Simulation summary

Calculations on tetragonal Cu2FeGeS4 [I-42m] with r²SCAN and PBEsol+U yield a maximum e33 over all directions of 0.01 C/m2, a largest longitudinal piezoelectric charge coefficient of 0.1 pC/N, a largest shear piezoelectric strain coefficient of 1.3 pC/N, a magnitude of the hydrostatic piezoelectric coefficient dh of 0.0 pC/N, a maximum longitudinal piezoelectric voltage coefficient of 1.2 mV m/N and a largest squared electromechanical coupling coefficient for thickness vibration of 0.0 %.